First-principles data

Crystal & Symmetry & Case & Theory & Theoretical band gap Eg [eV] \\
\hline
Au2AgIn2Sn intermetallic & P-4m2, #115 & -0.75% (001) biaxial strain & HSE12s & 0.0 \\
zirconium germanate & Cmmm, #65 & -0.75% (010) biaxial strain & LDA & 1.3 \\